Task: estimate the DFT-HSE06 result for p-type transport in Er2MgGe2 in P4/mbm, tetragonal.
Answer: thermoelectric power at 300 K and a carrier density of 1e+18 cm⁻³ 1 μV K⁻¹, thermoelectric power at 300 K and a carrier density of 1e+19 cm⁻³ 1 μV K⁻¹, thermoelectric power at 300 K and a carrier density of 1e+20 cm⁻³ 1 μV K⁻¹ and thermoelectric power at 300 K and a carrier density of 1e+21 cm⁻³ 0 μV K⁻¹